Simulation summary

[r²SCAN+U] CaNi2V2O18P4 in Pmc21, No. 26: size of the Ni NMR quadrupolar coupling C_Q = 28.6 MHz, highest Ni NQR frequency = 16.0 MHz
[r2SCAN] InNi2Nb2 in P4/mbm, No. 127: size of the Ni NMR quadrupolar coupling C_Q = 12.0 MHz, highest Ni NQR frequency = 6.03 MHz, EFG V_zz (In) = 9.61 ×10²¹ V/m², EFG asymmetry parameter η at the In site = 0.00, size of the In NMR quadrupolar coupling C_Q = 179 MHz, highest In NQR frequency = 29.9 MHz
[r2SCAN] In3Ag2CuMg3 in P-62m, No. 189: size of the Cu NMR quadrupolar coupling C_Q = 10.5 MHz, highest Cu NQR frequency = 5.25 MHz, EFG V_zz (Ag) = 6.58 ×10²¹ V/m², EFG asymmetry parameter η at the Ag site = 0.00, EFG V_zz (In) = 6.68 ×10²¹ V/m², EFG asymmetry parameter η at the In site = 0.07
[r2SCAN] Al2Zn10La in Fmmm, No. 69: size of the Al NMR quadrupolar coupling C_Q = 2.76 MHz, highest Al NQR frequency = 0.741 MHz
[r²SCAN+rVV10] NaCs2GeCl5 in Cmc21, No. 36: size of the Ge NMR quadrupolar coupling C_Q = 32.9 MHz, highest Ge NQR frequency = 5.47 MHz
[r2SCAN] BiZrHfP in P-3m1, No. 164: size of the Zr NMR quadrupolar coupling C_Q = 4.46 MHz, highest Zr NQR frequency = 1.34 MHz, EFG V_zz (Bi) = -14.2 ×10²¹ V/m², EFG asymmetry parameter η at the Bi site = 0.00, size of the Bi NMR quadrupolar coupling C_Q = 145 MHz, highest Bi NQR frequency = 24.1 MHz
[r2SCAN] ZnSrGe2 in Cmcm, No. 63: size of the Zn NMR quadrupolar coupling C_Q = 5.53 MHz, highest Zn NQR frequency = 1.60 MHz
[r²SCAN+U] Mo2Gd2O7 in I41/a, No. 88: size of the Mo NMR quadrupolar coupling C_Q = 6.06 MHz, highest Mo NQR frequency = 1.71 MHz
[r2SCAN] CaLiAs in Pnma, No. 62: size of the Ca NMR quadrupolar coupling C_Q = 1.50 MHz, highest Ca NQR frequency = 0.321 MHz, EFG V_zz (As) = 4.00 ×10²¹ V/m², EFG asymmetry parameter η at the As site = 0.03, size of the As NMR quadrupolar coupling C_Q = 30.1 MHz, highest As NQR frequency = 15.1 MHz
[r²SCAN+rVV10] NaLaSeS in R3m: size of the S NMR quadrupolar coupling C_Q = 0.370 MHz, highest S NQR frequency = 0.185 MHz
[r2SCAN] H3O5LiS in Pna21, No. 33: size of the S NMR quadrupolar coupling C_Q = 2.98 MHz, highest S NQR frequency = 1.51 MHz
[r²SCAN+rVV10] NpCeAsO in P21, No. 4: size of the O NMR quadrupolar coupling C_Q = 0.467 MHz, highest O NQR frequency = 0.126 MHz
[r2SCAN] RuMnLaSi2 in I-4m2, No. 119: size of the Mn NMR quadrupolar coupling C_Q = 12.7 MHz, highest Mn NQR frequency = 3.82 MHz, EFG V_zz (Ru) = -0.99 ×10²¹ V/m², EFG asymmetry parameter η at the Ru site = 0.00, size of the Ru NMR quadrupolar coupling C_Q = 11.0 MHz, highest Ru NQR frequency = 3.30 MHz
[r2SCAN] Ga4Rh3MgLa2 in P-4m2, No. 115: size of the Mg NMR quadrupolar coupling C_Q = 0.972 MHz, highest Mg NQR frequency = 0.292 MHz
[r2SCAN] CaLa2Co2 in Cmmm: size of the La NMR quadrupolar coupling C_Q = 14.5 MHz, highest La NQR frequency = 3.09 MHz, EFG V_zz (Co) = -1.93 ×10²¹ V/m², EFG asymmetry parameter η at the Co site = 0.49, size of the Co NMR quadrupolar coupling C_Q = 19.6 MHz, highest Co NQR frequency = 4.10 MHz
[r2SCAN] La2CoIr4As3 in P-4m2: size of the Co NMR quadrupolar coupling C_Q = 48.1 MHz, highest Co NQR frequency = 10.3 MHz